Simulation summary

formula & symmetry & system & theory & result \\
\hline
V$_4$Cr$_3$Ni & #47 & - & r2SCAN & single-crystal elastic constant C11 273 GPa; single-crystal elastic constant C12 91.4 GPa; single-crystal elastic constant C13 74.1 GPa; single-crystal elastic constant C22 260 GPa; single-crystal elastic constant C23 102 GPa; single-crystal elastic constant C33 248 GPa \\
Ca$_2$Pt$_3$ZnSi$_4$ & #115 & - & r2SCAN & intensity reflection coefficient at 450 nm 42 %; intensity reflection coefficient at 550 nm 56 %; intensity reflection coefficient at 633 nm 64 %; intensity reflection coefficient at 650 nm 64 % \\
Li4Al3Ge3O12Br & P-43n & at 300 K & r2SCAN & lattice contribution to the thermal conductivity 7.1 W/mK; phonon thermal conductivity of the isotopically pure crystal 7.1 W/mK; lattice thermal conductivity κ$_L$ for 100 nm grains 3.5 W/mK; phononic thermal diffusivity 3.4 mm²/s; ρc_v 2.07 MJ/(m³ K); anharmonic linewidth/frequency (heat-capacity-weighted, %) 1.6 \\
H8PNF2 & F-43m & - & r2SCAN & E$_f$ -0.7 eV per atom \\
Sn$_3$S$_4$Se$_2$ & - & free-standing 2D crystal & r2SCAN & lattice parameter along the a axis 3.729 Å; length of lattice vector b 19.33 Å; mean NN distance 2.600 Å; vertical distance between the top and bottom atoms 3.243 Å; shortest Sn–neighbor distance in the first coordination shell 2.562 Å; largest Sn–ligand distance in the first coordination shell 2.702 Å \\
PaHTeI & #160 & - & r²SCAN+rVV10 & E above hull 0.0 meV/atom; energy of cohesion 4.25 eV per atom; ρ$_{calc}$ 7.55 g/cm3; formation energy per atom including spin-orbit coupling -0.960 eV per atom \\
InSnAsSe & #156 & - & r²SCAN+rVV10 & mean Bader basin volume V$_{Bader}$ of In 24.2 Å³; mean Bader basin volume V$_{Bader}$ of Sn 27.9 Å³; mean Bader basin volume V$_{Bader}$ of As 31.1 Å³; mean Bader basin volume V$_{Bader}$ of Se 33.3 Å³ \\
lithium scandium oxide (LiScO$_2$) & #122 & - & r2SCAN & hole conductivity effective mass (directional harmonic mean) 3.091 mₑ \\